Computed values

With PET-OMat-S+D3(BJ) (machine-learned potential), we obtain for ordered W0.8Mo0.2S1.4Se0.6 (Cm, #8) a formation energy of -0.84 eV/atom. Calculations on B6BaF2O24Si3Y6 (P3m1, #156) with r2SCAN yield a highest phonon frequency of 1247 cm-1, a highest longitudinal phonon frequency at gamma of 1240 cm-1, a mean phonon frequency of 507 cm-1, a Debye temperature of the mean phonon frequency of 972 K, a widest phonon gap of 25 cm-1 and a zero point energy of 94.3 meV/atom. Experimentally, As2O3 (phase not stated) has a Debye temperature of 140 K (calorimetric, Debye fit near T = 0.3 theta). Calculations on claudetite (arsenic trioxide) with r²SCAN+rVV10 yield a highest phonon frequency of 857 cm-1, a highest longitudinal phonon frequency at gamma of 857 cm-1, a mean phonon frequency of 355 cm-1, a Debye temperature of the mean phonon frequency of 682 K, a widest phonon gap of 93 cm-1 and a zero point energy of 66.1 meV/atom. Calculations on FeGa4Sr (Pmma, #51) with r2SCAN yield a lattice constant a of 7.766 Å, a lattice constant b of 3.976 Å and a lattice constant c of 7.404 Å.